DFT results

V₂AlC MAX phase (P6₃/mmc, No. 194), -1.5% (10-10) biaxial strain / PET-OMAD-S (machine-learned potential) / strain energy: 5.992 meV atom⁻¹ / average in-plane stress (tensile positive): -5.819 GPa
ordered Cu₂GeTe₀.₅S₀.₅Se₂ (Cm, No. 8), -1% (010) biaxial strain / PET-OMat-S (machine-learned potential) / strain energy: 1.461 meV atom⁻¹ / average in-plane stress (tensile positive): -1.023 GPa
Sc₅AgS₈ (F-43m, No. 216), -1% (111) biaxial strain / DFT-r2SCAN / strain energy: 1.743 meV atom⁻¹ / average in-plane stress (tensile positive): -1.187 GPa
LiBiOSe (P4/nmm, No. 129), -1.5% (001) biaxial strain / DFT-PBEsol / strain energy: 3.832 meV atom⁻¹ / average in-plane stress (tensile positive): -2.393 GPa